{"compound": "orthorhombic Co1 Na1 O4 Ti1", "space_group": "Pmmn", "system": "(010) slab, spin-unpolarized", "method": "r2SCAN", "γ_surf [J m⁻²]": 0.6}
{"compound": "tetragonal Ca1 Fe1 La2 Mg1", "space_group": "P4/mmm", "method": "r2SCAN", "La 5d PDOS per atom integrated over occupied states": 2.7, "normalized first moment of the occupied La 5d projected density of states about EF [eV]": -1.39, "La 4f PDOS per atom integrated over occupied states": 0.2, "normalized first moment of the occupied La 4f projected density of states about EF [eV]": -1.02, "Fe 3d PDOS per atom integrated over occupied states": 7.0, "normalized first moment of the occupied Fe 3d projected density of states about EF [eV]": -1.80}
{"compound": "triclinic O5 Os1 Sr1 Zn1", "space_group": "P-1", "method": "r2SCAN", "DOS at EF [per eV per atom]": 0.26}
{"compound": "orthorhombic Be2 Ge3 O8", "space_group": "Pmn21", "system": "(010) slab", "method": "r2SCAN", "γ_surf [J m⁻²]": 0.6}